Mg4Se3S (R3m) by r2SCAN+rVV10 and r2SCAN (remark: signs depend on the cell's orientation) -> d15 5.9 pC/N, d22 -3.9 pC/N, d31 2.8 pC/N, d33 -5.6 pC/N